crystal; space group; system; functional; remark; result
WCo3; Pmmn; (100) surface, 8.1 Å film; DFT (PBEsol); -; γ_surf 3.09 J m-2
hexagonal NbN(10-10) on top of SrTiO3(100); -; -; r2SCAN+rVV10; this method failed a lab check: work of separation; work of separation (WoS) 0.849 J m-2
BiInSeS2; #11; -; r2SCAN+rVV10 shifted to the HSE06 gap; -; "n (E ∥ a, λ = 589 nm) 3.39; refractive index at 589 nm normal to the ab plane 3.92; index of refraction for b-polarized light (589 nm) 3.92"
ErPdGe; Imm2; -; r2SCAN meta-GGA; -; ρλ along the worst axis 49.8 ×10⁻¹⁶ Ω m²